First-principles data

RbScCuN2 (P-4m2) / HSE06 hybrid DFT (remark: another spin order may be lower) / net magnetic moment 1.00 μB per formula unit
β-MnNi / r2SCAN meta-GGA / net magnetic moment 4.81 μB per formula unit